Simulation summary

We ran r2SCAN on GeO2 (space group I213, no. 199) and found that its conventional cell volume (36 atoms) is 722.5 Å³ and its volume per atom is 20.07 Å³.
When Tl2SeS (space group Fmmm, no. 69) is calculated with HSE06+D3, the conventional cell volume is 831.0 Å³, the number of formula units Z is 8 and the volume per atom is 25.97 Å³.
When Ag3InAl2Se6 (silver indium aluminum selenide) (space group I-4, no. 82) is calculated with PBEsol, the conventional cell volume is 1205 Å³ and the number of atoms in the cell is 48.
We ran PET-OMat-S (machine-learned potential) on Au2Pb (space group Fd-3m) and found that its conventional cell volume is 533.6 Å³ and its number of formula units Z is 8.
When Hf2VC3 (hafnium vanadium carbide) (space group P21/m, no. 11) is calculated with r2SCAN, the conventional cell volume (12 atoms) is 135.1 Å³.
When Mg3Cd (space group P63/mmc) is calculated with RPBE, the conventional cell volume is 180.4 Å³ and the number of atoms in the cell is 8.
We ran PET-MAD-S 1.6 (machine-learned potential) on IrRhZnSi (space group F-43m) and found that its conventional cell volume (16 atoms) is 206.9 Å³.
When ScNbO4 (scandium niobium oxide) (space group P21/c, no. 14) is calculated with r2SCAN, the conventional cell volume (12 atoms) is 142.7 Å³.
When WOSe (space group Imm2, no. 44) is calculated with r²SCAN+rVV10, the conventional cell volume (Z = 12) is 592.2 Å³.
We ran r2SCAN on MgZnO2 (space group R3m) and found that its conventional cell volume (hexagonal axes) is 141.9 Å³ and its number of atoms in the cell is 12.
We ran RPBE on Pb2ZrHfO6 (lead zirconium hafnium oxide) (space group P4/mmm, no. 123) and found that its conventional cell volume is 148.3 Å³ and its number of atoms in the cell is 10.
We ran r²SCAN+rVV10 on AgIn2PSe2 (space group I-4m2) and found that its conventional cell volume is 322.6 Å³ and its number of formula units Z is 2.
When Nb5GaSb2 (niobium gallium antimonide) (space group I4/mcm, no. 140) is calculated with r2SCAN, the conventional cell volume is 585.3 Å³, the number of formula units Z is 4 and the volume per atom is 18.29 Å³.
We ran PET-OMat-S (machine-learned potential) on TaNi2Zn intermetallic (space group P4/mmm, no. 123) and found that its conventional cell volume (4 atoms) is 52.82 Å³.
We ran r2SCAN on PdP3 (palladium phosphide) (space group Im-3, no. 204) and found that its conventional cell volume (32 atoms) is 547.5 Å³.
We ran rVV10 on Ti2Sn3S7Se3 (space group P3m1, no. 156) and found that its conventional cell volume (Z = 1) is 346.1 Å³.
We ran BLYP on TaNb3C2N2 (space group Pmm2) and found that its conventional cell volume is 93.82 Å³ and its number of atoms in the cell is 8.
We ran LDA on MgCdTe2 (magnesium cadmium telluride) (space group P4/mmm, no. 123) and found that its conventional cell volume (4 atoms) is 102.9 Å³.
We ran r²SCAN+rVV10 on Rb2ErGaF6 (rubidium erbium gallium fluoride) (space group Fm-3m, no. 225) and found that its conventional cell volume is 761.6 Å³ and its number of formula units Z is 4.
When SrMgAgZn (space group R3m) is calculated with r²SCAN+SOC, the conventional cell volume (hexagonal axes) is 311.7 Å³ and the number of formula units Z is 3.
We ran PBEsol on Fe4Cd3Ge (iron cadmium germanide) (space group P4/mmm, no. 123) and found that its conventional cell volume (Z = 1) is 114.2 Å³.
When TaN (tantalum nitride) (space group P63/mmc, no. 194) is calculated with MACE-MPA-0 (machine-learned potential), the conventional cell volume is 43.43 Å³ and the number of atoms in the cell is 4.
We ran PBE on AgRuF7 (space group Imma) and found that its conventional cell volume is 678.2 Å³, its number of atoms in the cell is 36 and its volume per atom is 18.84 Å³.
We ran r2SCAN on SrAg6F8 (strontium silver fluoride) (space group R-3, no. 148) and found that its conventional cell volume (hexagonal axes) is 702.9 Å³ and its number of formula units Z is 3.
When NpPt6B2 (neptunium platinum boride) (space group P6/mmm, no. 191) is calculated with r2SCAN, the conventional cell volume (9 atoms) is 149.6 Å³.
We ran Tersoff (force field) on 3C-SiC (space group F-43m, no. 216) and found that its conventional cell volume (Z = 4) is 82.84 Å³.
When Zn2Ti3O8 (space group P63mc) is calculated with r2SCAN, the conventional cell volume is 283.1 Å³ and the number of atoms in the cell is 26.
We ran r2SCAN on TlGaCl3F3 (space group P1, no. 1) and found that its conventional cell volume (Z = 1) is 152.8 Å³ and its volume per atom is 19.10 Å³.
When Sr2MnMoO6 (space group I4/m) is calculated with r²SCAN+U, the conventional cell volume (20 atoms) is 247.2 Å³ and the volume per atom is 12.36 Å³.
We ran r2SCAN on NbMoN2 (space group P-6m2) and found that its conventional cell volume (4 atoms) is 41.88 Å³.
When WPdNi intermetallic (space group Cmcm, no. 63) is calculated with r²SCAN-L, the conventional cell volume is 164.7 Å³ and the number of formula units Z is 4.
We ran PET-OMat-S (machine-learned potential) on Ta2TiNb3W8Cr2 (space group Pm, no. 6) and found that its conventional cell volume is 259.7 Å³, its number of formula units Z is 1 and its volume per atom is 16.23 Å³.